Computed values

DFT (PBE) predicts that BeCl4In2 (space group P21) has a cell volume of 422.7 Å³, a number of formula units Z of 2 and a volume per atom of 30.19 Å³.
DFT (r2SCAN) predicts that InVO4 (space group Cmcm) has a conventional cell volume of 325.4 Å³ and a number of formula units Z of 4.
WC gives CdTe2Zn (space group R3m) a volume of the conventional unit cell (hexagonal axes) of 378.5 Å³ and a number of atoms in the cell of 12.
rVV10 predicts that At2HY (space group P63/mmc) has a cell volume V (Z = 2) of 230.2 Å³.
DFT (r2SCAN) predicts that Ag5Au5Ga2 (space group C2/m) has a volume of the conventional unit cell (Z = 2) of 417.1 Å³.
r2SCAN+U predicts that PbSb2O6-type manganese(II) antimonate has a cell volume of 109.9 Å³, a number of formula units Z of 1 and a volume per atom of 12.21 Å³.
DFT (r2SCAN) predicts that SnTi2 (space group P63/mmc) has a cell volume V (6 atoms) of 108.9 Å³.
DFT (r2SCAN) gives InTm2 (space group P63/mmc) a cell volume V of 159.9 Å³ and a number of formula units Z of 2.
DFT-LDA predicts that Cu3TaS3Te (space group R3m) has a unit cell volume (hexagonal axes) of 489.6 Å³ and a number of atoms in the cell of 24.
DFT (r2SCAN) gives SrEuPd4Sn4 (space group P4mm) a cell volume of 230.2 Å³ and a number of atoms in the cell of 10.
r2SCAN+rVV10 predicts that HfO8Sn2V (space group Immm) has a conventional cell volume (Z = 2) of 278.1 Å³.
PET-MAD-S 1.6 (machine-learned potential) predicts that As2Mg2Y (space group P-3m1) has a unit cell volume (5 atoms) of 112.0 Å³ and a volume per atom of 22.39 Å³.
PET-OMAD-S+D3(BJ) (machine-learned potential) gives rhombohedral S (space group R-3) a unit-cell volume (hexagonal axes) of 360.0 Å³ and a number of atoms in the cell of 18.
SOGGA predicts that Ag2CuNb (space group P4/mmm) (remark: doubtful) has a volume of the conventional unit cell (Z = 1) of 63.18 Å³ and a volume per atom of 15.79 Å³.
DFT (r2SCAN) predicts that AuK3S2 (space group R32) has a cell volume V (hexagonal axes) of 717.7 Å³, a number of formula units Z of 3 and a volume per atom of 39.87 Å³.
PET-OMat-S (machine-learned potential) gives FeSTeZr6 (space group P-6) a volume of the unit cell of 178.4 Å³ and a number of atoms in the cell of 9.
PET-OMat-S (machine-learned potential) gives AlGaGe2Mn2 (space group Imma) a cell volume of 360.1 Å³ and a number of atoms in the cell of 24.
hybrid DFT (HSE06) predicts that CaLi2Sn (space group P63mc) has a unit cell volume (Z = 2) of 196.8 Å³.
r2SCAN+U+rVV10 predicts that CaO8Ti4 (space group P-1) has a unit-cell volume of 170.7 Å³, a number of formula units Z of 1 and a volume per atom of 13.13 Å³.
DFT (r2SCAN) predicts that CaN12NaNi2Ti8 (space group C2/m) has a cell volume V of 493.0 Å³ and a number of atoms in the cell of 48.
r2SCAN0 predicts that Ba7CaO32Sr8 (space group P1) has a cell volume (48 atoms) of 733.4 Å³ and a volume per atom of 15.28 Å³.
DFT (r2SCAN) gives HfO8Si3 (space group P-4m2) a cell volume V of 236.2 Å³ and a number of atoms in the cell of 12.
DFT (PBEsol) predicts that otavite (cadmium(II) carbonate) has a unit-cell volume (hexagonal axes) of 344.7 Å³ and a number of atoms in the cell of 30.
DFT (r2SCAN) predicts that Bi3O11Ti3 (space group Pn-3) has a conventional cell volume (68 atoms) of 799.7 Å³.